{"compound": "Zn3CdSe4O12", "space_group": "P-1", "method": "LDA", "conventional cell volume [Å³]": 224.4, "number of formula units Z": 1}
{"compound": "Dy-Hg-Sn compound DyHgSn", "space_group": "P-62m", "method": "r2SCAN", "conventional cell volume [Å³]": 227.4, "number of formula units Z": 3}
{"compound": "indium telluride In6Te7", "space_group": "P2_1/m", "method": "PBEsol", "conventional cell volume [Å³]": 783.6, "number of atoms in the cell": 26}
{"compound": "Ti-Cd compound TiCd2", "space_group": "P4/nmm", "method": "r2SCAN+rVV10", "conventional cell volume (Z = 2) [Å³]": 115.8}
{"compound": "HgIn4As4Te", "space_group": "R3m", "method": "r2SCAN", "conventional cell volume (hexagonal axes) [Å³]": 894.0, "number of formula units Z": 3}
{"compound": "Ni5Pd3Ag2", "space_group": "C2", "method": "PBEsol", "remark": "doubtful: it relaxed to a cell whose proportions differ from the given one's by over 8%", "conventional cell volume (20 atoms) [Å³]": 259.7, "volume per atom [Å³]": 12.99}
{"compound": "magnesium zinc oxide Mg3ZnO4", "space_group": "Cm", "method": "PBEsol", "conventional cell volume [Å³]": 355.9, "number of atoms in the cell": 32, "volume per atom [Å³]": 11.12}
{"compound": "Ru-Pt-Al compound RuPtAl2", "space_group": "P4/mmm", "method": "r2SCAN", "conventional cell volume (Z = 1) [Å³]": 54.40, "volume per atom [Å³]": 13.60}
{"compound": "magnesium manganese gold nitride MgMn2AuN", "space_group": "P4/mmm", "method": "r2SCAN", "conventional cell volume [Å³]": 69.00, "number of atoms in the cell": 5}
{"compound": "joséite-B (Bi4Te2S)", "method": "PET-OMat-S+D3(BJ) (machine-learned potential)", "conventional cell volume (hexagonal axes) [Å³]": 665.4, "number of formula units Z": 3}
{"compound": "Mn-Ir-Zn compound MnIrZn", "space_group": "I4mm", "method": "r2SCAN", "conventional cell volume [Å³]": 82.80, "number of atoms in the cell": 6, "volume per atom [Å³]": 13.80}
{"compound": "SrFeSbO5", "space_group": "C2/c", "method": "r2SCAN", "conventional cell volume [Å³]": 438.4, "number of atoms in the cell": 32}
{"compound": "Sc-Mn-Ru compound Sc4MnRu5", "space_group": "P4/mmm", "method": "r2SCAN", "conventional cell volume (Z = 1) [Å³]": 157.0}
{"compound": "La-Pb compound La4Pb3", "space_group": "R-3", "method": "PBEsol", "conventional cell volume (hexagonal axes) [Å³]": 1384, "number of formula units Z": 6}
{"compound": "magnesium cadmium mercury telluride Mg2CdHgTe4", "space_group": "P3m1", "method": "HSE06", "conventional cell volume [Å³]": 276.7, "number of formula units Z": 1, "volume per atom [Å³]": 34.58}
{"compound": "Zr-Ga compound Zr3Ga7", "space_group": "C2/m", "method": "r2SCAN", "conventional cell volume [Å³]": 349.4, "number of formula units Z": 2}